Simulation summary

Compound; Space group; Theory; Result
KNbO2(SeO4)·H2O; P2_1/c; HSE06 hybrid DFT; "volume of the conventional unit cell 659.0 Å³; number of atoms in the cell 48"
BaK2OTe; Imma; HSE06+D3; "volume of the conventional unit cell 568.4 Å³; number of atoms in the cell 20; volume per atom 28.42 Å³"
Pb4Sn2C3Ge3; P3m1; r2SCAN meta-GGA; "volume of the conventional unit cell 284.7 Å³; number of atoms in the cell 12; volume per atom 23.73 Å³"
CaCl2; Fm-3m; WC; "volume of the conventional unit cell 291.9 Å³; number of formula units Z 4"
Zn2SnGeN4; Pc; PET-OMat-S (machine-learned potential); volume of the conventional unit cell (16 atoms) 205.4 Å³
Pb; I4_1/amd; PET-OMat-S (machine-learned potential); volume of the conventional unit cell (4 atoms) 132.9 Å³
Y2PTe; R-3m; r2SCAN-L; "volume of the conventional unit cell (hexagonal axes) 308.4 Å³; number of formula units Z 3"
stannite HgCu2SiTe4; I-42m; DFT (PBEsol); volume of the conventional unit cell (16 atoms) 436.8 Å³
PtPdYb2Sb2; P-4m2; DFT (PBEsol); "volume of the conventional unit cell 138.4 Å³; number of formula units Z 1"
Pt3Sc2Si2; Pbam; r2SCAN meta-GGA; "volume of the conventional unit cell (Z = 2) 224.4 Å³; volume per atom 16.03 Å³"
MoK2F5; C2/c; r2SCAN+U; volume of the conventional unit cell (32 atoms) 562.2 Å³
CaNaP; F-43m; MS0; "volume of the conventional unit cell (12 atoms) 309.9 Å³; volume per atom 25.82 Å³"
MoNb2AsTe3; P2_1/m; r2SCAN+rVV10; "volume of the conventional unit cell 327.6 Å³; number of formula units Z 2"
SeCl4; C2/c; r2SCAN-L; "volume of the conventional unit cell 2250 Å³; number of atoms in the cell 80"
Rh3CaGe2; P6/mmm; r2SCAN meta-GGA; "volume of the conventional unit cell (6 atoms) 102.2 Å³; volume per atom 17.03 Å³"
Ca3CTe; C2/m; r2SCAN meta-GGA; volume of the conventional unit cell (Z = 24) 3721 Å³